Calculated properties

DFT-r2SCAN gives BaCa₂Al [P4mm, #99] an absorptive part of the interband relative permittivity at 0.5 eV of 67, an absorptive part of the interband relative permittivity at 0.75 eV of 69, an absorptive part of the interband relative permittivity at 1 eV of 37, an absorptive part of the interband relative permittivity at 1.25 eV of 19, an absorptive part of the interband relative permittivity at 1.5 eV of 15 and an absorptive part of the interband relative permittivity at 2 eV of 6.7.